{"formula": "MgV2O6", "sg": "C2/m", "xc": "DFT-PBEsol", "remark": "doubtful: this method may have relaxed the cell to another structure than the given one", "volume of the unit cell [Å³]": 236.8, "number of formula units Z": 2, "volume per atom [Å³]": 13.16}
{"formula": "FeCo5Au2N2", "sg": "I4/mmm", "xc": "DFT-PBEsol", "volume of the unit cell (20 atoms) [Å³]": 216.6}
{"formula": "Rb15In7Ir8O30", "sg": "C2/m", "xc": "DFT (r2SCAN)", "volume of the unit cell (120 atoms) [Å³]": 1752}
{"formula": "α-cadmium(II) sulfate", "xc": "r2SCAN+rVV10", "volume of the unit cell [Å³]": 143.8, "number of formula units Z": 2}
{"formula": "KMg4As3", "sg": "P4/mmm", "xc": "DFT (r2SCAN)", "volume of the unit cell (Z = 1) [Å³]": 203.9}
{"formula": "AuCuGeLa2SnZn4", "sg": "Amm2, no. 38", "xc": "DFT (r2SCAN)", "volume of the unit cell (Z = 2) [Å³]": 407.2, "volume per atom [Å³]": 20.36}
{"formula": "Ag2BeSiTe4", "sg": "Fmm2, no. 42", "xc": "BEEF-vdW", "volume of the unit cell [Å³]": 941.5, "number of atoms in the cell": 32}
{"formula": "neptunium(V) fluoride", "sg": "I4/m, no. 87", "xc": "DFT (r2SCAN)", "volume of the unit cell (Z = 2) [Å³]": 191.3, "volume per atom [Å³]": 15.94}